Calculated properties

Lu₂S (P-3m1, trigonal) by r2SCAN (remark: the magnetic order is undecided) -> maximum on-site magnetic moment 0.09 Bohr magnetons, μ_0M_s 0.11 T, magnitude of the spin polarisation P at the Fermi energy 26 %, E(lowest non-FM order) − E(FM) 2 meV per magnetic atom